Crystal, Space group, Functional, Result
Zr3Te3SSe2, "Cm, #8", LDA, conventional cell volume (18 atoms) 472.9 Å³
PrPt, "Cmcm, #63", r²SCAN, unit-cell volume 197.4 Å³; number of formula units Z 4
Al24SnGe4TcO48, "Cm, #8", r²SCAN, unit cell volume (156 atoms) 1579 Å³
Na3Zn2AuO6, "C2/m, #12", r²SCAN, volume of the unit cell 264.2 Å³; number of atoms in the cell 24; volume per atom 11.01 Å³
cuprite-type silver oxide, -, MACE-MPA-0+D3(BJ) (machine-learned potential), unit cell volume (Z = 2) 108.4 Å³; volume per atom 18.06 Å³
Ti6CoNi5, C2/m, PBEsol, unit-cell volume 318.3 Å³; number of atoms in the cell 24; volume per atom 13.26 Å³
MgZr2Zn, "P4mm, #99", HSEsol+SOC, unit cell volume 81.06 Å³; number of formula units Z 1
Ba6MgAg, "I4/mmm, #139", HSE06, volume of the conventional unit cell (Z = 2) 850.8 Å³; volume per atom 53.17 Å³
PtCoO2, "R-3m, #166", r²SCAN, unit-cell volume (hexagonal axes) 123.3 Å³; number of formula units Z 3
Sn2CGe, "P3m1, #156", PBE, volume of the unit cell 181.7 Å³; number of atoms in the cell 8
In5NP4, "R3m, #160", HISS, "cell volume V (hexagonal axes, 30 atoms) 691.3 Å³"
HfTi2S6, "R-3, #148", optB88-vdW, cell volume (hexagonal axes) 553.5 Å³; number of formula units Z 3
NbAgIn, "Cmcm, #63", HSE06, unit cell volume (12 atoms) 225.7 Å³
Ca4Te3Se, "P-4m2, #115", r2SCAN+rVV10, volume of the unit cell 290.2 Å³; number of formula units Z 1
Ti4Ge2SnPb, P2/m, HSE06, cell volume 155.0 Å³; number of atoms in the cell 8
CaCdZn3Se5, "Imm2, #44", MACE-MPA-0 (machine-learned potential), unit cell volume (20 atoms) 543.2 Å³; volume per atom 27.16 Å³
ZrSnS4, "C2/m, #12", r2SCAN+rVV10, conventional cell volume 277.9 Å³; number of formula units Z 2
Cs2KRbTe6, Cm, PET-OMAD-S (machine-learned potential), unit-cell volume 806.9 Å³; number of formula units Z 2
SrCu2O2, "I41/amd, #141", r²SCAN, unit cell volume 292.0 Å³; number of formula units Z 4
Ta2W3Mo4, P-3m1, r²SCAN, volume of the conventional unit cell 145.5 Å³; number of formula units Z 1
Ga2AlIn5N8, "P1, #1", PBEsol, volume of the unit cell 218.4 Å³; number of formula units Z 1
Sc4InBN6, P3m1, r²SCAN, unit cell volume (12 atoms) 160.6 Å³
NbGe2Sb, P3m1, r2SCAN+D3(BJ), unit cell volume 291.9 Å³; number of formula units Z 3
Ni3Fe, "Pmmm, #47", EAM (force field), unit cell volume (4 atoms) 42.08 Å³; volume per atom 10.52 Å³